Ga₂AlO₄ [R3m] | r²SCAN | magnetic moment per formula unit 0.00 μB
KGdO2 [R-3m] | r2SCAN+rVV10 | total spin moment 0.00 μB/formula unit